Simulation summary

With HSE06, we obtain for F1 P1 V1 (Cmmm, #65) (remark: not the ground state) a calculated energy gap of 0.00 eV.